Simulation summary

crystal	symmetry	theory	result
Ba3PBi	P6_3/mmc, hexagonal	PBE+D4	unit cell volume (10 atoms) 415.2 Å³
VPt3	Pmmn, orthorhombic	PET-OMAD-S (machine-learned potential)	volume of the conventional unit cell 114.8 Å³; number of formula units Z 2
cubic Hf3N4	I-43d	DFT (r2SCAN)	cell volume 301.8 Å³; number of formula units Z 4; volume per atom 10.78 Å³
SrNiP6	C2/m	PET-OMat-S (machine-learned potential)	volume of the conventional unit cell 326.5 Å³; number of atoms in the cell 16; volume per atom 20.41 Å³